Crystal  Space group  Method  Remark  Magnetic moment [μB per formula unit]
In₂PtCo₂Pd  P3m1, No. 156  GGA-PBEsol  doubtful: the cells may differ in a second way, such as a distortion that only some of them made, so their differences needn't come from the stated change; another spin order may be lower  2.32